{"formula": "MgNiRh", "sg": "#74", "xc": "r2SCAN", "permittivity at 633 nm (ε1)": -13, "permittivity at 633 nm (ε2)": 18}